Calculated properties

Crystal	Symmetry	System	Method	Remark	Result
ScRu5Ga4	P4/mmm	-	r2SCAN meta-GGA	-	reflectance (450 nm) 42 %; reflectance (550 nm) 38 %; reflectance (633 nm) 33 %; reflectance (650 nm) 36 %
cubic MoVTi2	Fm-3m	-	r2SCAN meta-GGA	-	plasma frequency 5.22 eV; rms Fermi velocity 4.19 ×10⁵ m/s; resistivity times mean free path 8.35 ×10⁻¹⁶ Ω m²; spin polarisation of current 20 %
RhPt2Zn	Cmmm	-	r2SCAN meta-GGA	-	elastic constant (C11) 365 GPa; elastic constant (C12) 216 GPa; elastic constant (C13) 137 GPa; elastic constant (C22) 327 GPa; elastic constant (C23) 170 GPa; elastic constant (C33) 422 GPa
rhombohedral Zr5C3N2	R-3m	neutral point defect H_i, cell size N_atoms = 40	HSE06 hybrid DFT	-	density of states within about 0.4 eV of the Fermi level 0.195 states/eV per atom
monoclinic Pt7Nd3Sb4	C2/m	(001) facet, Pt-terminated, with NdPt beneath	r2SCAN meta-GGA	-	work function 3.52 eV
cubic Sc2Y2C3	I213	-	r2SCAN+rVV10	-	density 4.55 g/cm³; energy above competing phases 70 meV/atom; cohesive energy 6.24 eV/atom
tetragonal InAgGeTe4	I-4	electrons in the conduction band	r2SCAN + spin-orbit coupling	The undoped crystal's own electrons and holes change the coefficient by 10 μV/K or more up to 10¹⁹ per cm³ at 900 K, and the second set's often at heavier doping and lower temperature too. Those values hang on the gap, and on giving electrons and holes the same relaxation time. r2SCAN usually makes a gap too narrow. HSE06 gives these bands a gap of 1.10 eV	Seebeck coefficient at 900 K (doping 1e+18 per cm³) -181 μV/K; Seebeck coefficient at 900 K (doping 1e+19 per cm³) -447 μV/K; Seebeck coefficient at 900 K (doping 1e+20 per cm³) -276 μV/K; Seebeck coefficient at 900 K (doping 1e+21 per cm³) -117 μV/K
Cs3ScF6	P21/c	no spin	r2SCAN+rVV10	-	calculated band gap 7.23 eV
Sr4Zn3Si5	P-6m2	-	r2SCAN meta-GGA	-	absorption of a small sphere in water (400 to 700 nm) 16 μm²/μm³; absorption of a small sphere in water (700 to 1350 nm) 6.4 μm²/μm³
trigonal CeAgKCl6	P-31c	-	r2SCAN+rVV10	-	electron density of states mass 43 m_e; effective density of conduction states at 300 K 7e+21 per cm³; distance to the next conduction band 0.00 eV; hole mass 34 m_e; hole density of states mass 21 m_e; effective density of valence states at 300 K 2.4e+21 per cm³
rhombohedral CdMgO2	R-3m	point defect N_O	HSE06 hybrid DFT	further charges may be stable	transition level above valence band (+2/0) 0.99 eV; transition level below conduction band (+2/0) 1.94 eV; transition level above valence band (0/-1) 1.61 eV; transition level below conduction band (0/-1) 1.32 eV
orthorhombic In3Se	Imma	-	r2SCAN+rVV10	-	colour CIELAB (L*) 81; colour CIELAB (a*) 0.00; colour CIELAB (b*) 0.00; colour CIELAB (C*) 0.00